Simulation summary

crystal	space group	theory	result
Ti5Sn3O	P63/mcm	r2SCAN	mean Bader charge on titanium atoms 1.17 e; mean Bader charge on tin atoms -1.47 e; mean Bader charge on oxygen atoms -1.44 e
Li₂MgGeS₂Se₂	C2, #5	MS-PBEl	atomic volume 23 A^3/atom